Calculated properties

## O₄SrY₂ in #62, Zr incorporated on the Y sublattice (Zr_Y), Wyck. 4c, x/a = 0.08, y/b = 0.25, z/c = 0.89
DD-RSH-CAM results
remark: further charges may be stable
emission FWHM at 300 K for hole capture in charge state 0: 0.73 eV

## Ba₂Ir₃O₈ in #12
r²SCAN results
net magnetization: 0.00 μB/atom

## Ti3GeN2 in P63/mmc, neutral Ti vacancy (6-fold site), 48-atom cell, from the pure elements
LDA results
remark: doubtful: it includes the strain energy of another functional's geometry
ΔE_f: 4.38 eV

## Pd₂Pt₅Sc in #139
r²SCAN results
Re ε_r at 633 nm wavelength: -13
imaginary dielectric function ε_2(633 nm): 31

## MgAg5 in Cmmm
r²SCAN results
principal EFG component V_zz at the Mg site: 0.09 ×10²¹ V/m²
Mg quadrupolar asymmetry parameter η_Q: 0.71
Mg quadrupolar coupling constant C_Q (absolute value): 0.456 MHz
highest ν_NQR(Mg): 0.127 MHz

## CaIrGa4 in Cmcm
r²SCAN results
principal EFG component V_zz at the Ca site: 2.19 ×10²¹ V/m²
Ca quadrupolar asymmetry parameter η_Q: 0.14
Ca quadrupolar coupling constant C_Q (absolute value): 2.16 MHz
highest ν_NQR(Ca): 0.463 MHz

## AcN₄PZn₂ in #121
r²SCAN results
principal EFG component V_zz at the P site: -0.29 ×10²¹ V/m²
P quadrupolar asymmetry parameter η_Q: 0.00
principal EFG component V_zz at the N site: -4.81 ×10²¹ V/m²
N quadrupolar asymmetry parameter η_Q: 0.16
N quadrupolar coupling constant C_Q (absolute value): 2.38 MHz
highest ν_NQR(N): 1.88 MHz

## La5SiTe4 in I4/m, (110) surface, 14.2 Å film
r2SCAN+SOC results
calculated electronic band gap: 0.00 eV

## CsF₄RbTl₂ in #10
r²SCAN results
electron effective mass at 7° from the normal to the ab plane: 0.42 mₑ
electron mass parallel to the b-axis: 0.51 mₑ
electron m* at 7° relative to the a axis: 0.57 mₑ

## AuO₂Rb₅S in #123
r2SCAN+rVV10 shifted to the HSE06 gap results
ordinary refractive index at 589 nm: 1.78
refractive index n in the crystallographic c direction at λ = 589 nm: 1.90

## B19 TiPt in Pmma
r²SCAN results
principal EFG component V_zz at the Ti site: -0.55 ×10²¹ V/m²
Ti quadrupolar asymmetry parameter η_Q: 0.98
Ti quadrupolar coupling constant C_Q (absolute value): 3.28 MHz
highest ν_NQR(Ti): 0.630 MHz

## CsP₂PuS₇ in #14
r2SCAN+rVV10 results
m(Pu): 4.78 Bohr magnetons